First-principles data

Formula & Symmetry & Method & Remark & Result \\
\hline
AuPd$_{2}$Co$_{3}$Y$_{6}$C$_{3}$ & C2/m & PBEsol & - & unit cell volume 518.5 Å³; number of formula units Z 2 \\
Nowotny–Juza ZnLiN & - & PBE0 & - & unit cell volume (Z = 4) 115.2 Å³ \\
Co$_{2}$ZrY & P4/mmm & HSE06 & - & unit cell volume (4 atoms) 74.10 Å³; volume per atom 18.52 Å³ \\
Pt$_{7}$Mg & Fm$\bar{3}$m & r2SCAN & - & unit cell volume 487.0 Å³; number of atoms in the cell 32 \\
SrBaK$_{2}$Sb$_{2}$ & P$\bar{4}$m2 & PBEsol & - & unit cell volume (6 atoms) 258.5 Å³ \\
antifluorite K$_{2}$Te & - & PBE+D3 & - & unit cell volume (12 atoms) 527.6 Å³ \\
W$_{2}$K$_{3}$Br$_{9}$ & P6$_{3}$/m & HSEsol & - & unit cell volume 836.6 Å³; number of formula units Z 2 \\
Cd$_{3}$Zn$_{2}$MgS$_{2}$Se$_{4}$ & Cm & HSE06 & - & unit cell volume 606.9 Å³; number of formula units Z 2; volume per atom 25.29 Å³ \\
RuBaAs$_{2}$ & R$\bar{3}$m & SevenNet-0 (machine-learned potential) & doubtful: it relaxed to a cell whose proportions differ from the given one's by over 8% & unit cell volume (hexagonal axes, 12 atoms) 277.3 Å³ \\
InSbS3 & Cmc21 & LDA & - & unit cell volume (Z = 4) 452.2 Å³ \\
YScO3 & R-3 & LDA & - & unit cell volume (hexagonal axes, Z = 6) 375.0 Å³ \\
TbN & Fm$\bar{3}$m & r2SCAN0 & - & unit cell volume (8 atoms) 118.7 Å³ \\
La8Sc7CrO24 & P-1 & HSE06 & - & unit cell volume (40 atoms) 522.8 Å³ \\
Al$_{2}$PAs & P$\bar{4}$m2 & GFN1-xTB (tight binding) & - & unit cell volume 85.81 Å³; number of formula units Z 1 \\
Cs2PuCl6 & P-3m1 & PET-OMat-S (machine-learned potential) & - & unit cell volume 317.1 Å³; number of atoms in the cell 9; volume per atom 35.23 Å³ \\
As2Te3 & C2/m & PET-MAD-S 1.6+D3(BJ) (machine-learned potential) & - & unit cell volume 283.3 Å³; number of atoms in the cell 10 \\
AuLaO$_{2}$ & R$\bar{3}$m & PBEsol & - & unit cell volume (hexagonal axes, 12 atoms) 229.1 Å³; volume per atom 19.09 Å³ \\
CuNiZn & Imma & PET-OMat-S (machine-learned potential) & - & unit cell volume (12 atoms) 153.4 Å³ \\
VNa$_{6}$O$_{5}$Br & F$\bar{4}$3m & r2SCAN & - & unit cell volume 872.0 Å³; number of atoms in the cell 52 \\
CoWTa$_{2}$ & Fm$\bar{3}$m & mBEEF & - & unit cell volume 245.0 Å³; number of atoms in the cell 16; volume per atom 15.31 Å³ \\
MgCd2BiClI2 & Pm & MACE-MPA-0 (machine-learned potential) & - & unit cell volume (Z = 1) 281.4 Å³; volume per atom 40.20 Å³ \\
Nb5Ni & Cmmm & r2SCAN+rVV10 & - & unit cell volume 199.4 Å³; number of atoms in the cell 12 \\
VLi$_{3}$O$_{4}$ & Pmn2$_{1}$ & PBE & - & unit cell volume (Z = 2) 173.8 Å³; volume per atom 10.86 Å³ \\
Li$_{3}$BrI$_{2}$ & Imm2 & PBEsol & - & unit cell volume 349.9 Å³; number of formula units Z 2 \\
Sn$_{4}$V$_{4}$Co$_{3}$ & P3m1 & SevenNet-0 (machine-learned potential) & - & unit cell volume (11 atoms) 174.3 Å³ \\
Sr8RuIr3 & Pm-3m & r2SCAN & - & unit cell volume 376.5 Å³; number of atoms in the cell 12; volume per atom 31.38 Å³ \\
AlSnO2 & P21/c & r2SCAN+rVV10 & - & unit cell volume 220.3 Å³; number of formula units Z 4; volume per atom 13.77 Å³ \\
ZnTeO$_{4}$ & Cmmm & r2SCAN & - & unit cell volume 136.1 Å³; number of formula units Z 2 \\
Sc$_{4}$Pb$_{3}$O$_{12}$ & P$\bar{1}$ & r2SCAN & - & unit cell volume 236.9 Å³; number of atoms in the cell 19 \\
ZrNbMn4 & P-3m1 & PBEsol & - & unit cell volume 158.6 Å³; number of formula units Z 2 \\
SnGe & F-43m & MACE-MPA-0 (machine-learned potential) & - & unit cell volume 227.8 Å³; number of formula units Z 4 \\
Cu$_{9}$ScY$_{2}$ & R$\bar{3}$m & PBEsol & - & unit cell volume (hexagonal axes, Z = 3) 534.4 Å³ \\